Simulation summary

rosiaite-type MnO6Sb2 (0001)
functional: r²SCAN+rVV10
surface semilocal electron affinity: 4.72 eV
surface semilocal ionisation energy: 6.00 eV

AsBr2Ca3Cl (space group #123)
functional: r²SCAN
static dielectric constant: 10.2

MnSn2Ti6 (space group #189)
functional: r²SCAN
field gradient Vzz (Mn): 7.82 ×10²¹ V/m²
field gradient's asymmetry (Mn): 0.03
quadrupole coupling size (Mn): 62.4 MHz
highest NQR line (Mn): 18.7 MHz
field gradient Vzz (Sn): 19.1 ×10²¹ V/m²
field gradient's asymmetry (Sn): 0.02

AgMnPaS4 (space group #74)
functional: r²SCAN
Neel temperature: 47 K
mean field temperature: 64 K
Curie Weiss temperature: -86 K
magnon bandwidth: 7.8 meV
fastest magnon speed: 4.5 km/s
slowest magnon speed: 3.3 km/s

α-Al(110) on top of β-Li3Sb(110)
functional: r²SCAN+rVV10
shortest distance across: 2.74 Å
interface dipole: 0.537 eV

Rh2VAl (space group P4/mmm)
functional: r²SCAN+SOC
magnetic anisotropy constant: 0.24 MJ/m³
magnetic anisotropy energy: 0.082 meV per magnetic atom

CeO5RbV (space group #15)
functional: r²SCAN
electron density of states mass: 38 m_e
effective density of conduction states at 300 K: 6e+21 per cm³
distance to the next conduction band: 0.00 eV
hole mass: 2.0 m_e
hole density of states mass: 5.6 m_e
effective density of valence states at 300 K: 3.3e+20 per cm³

CuGa3Ge2Mg3 (space group #189)
functional: r²SCAN
states at the Fermi level: 0.23 per eV per atom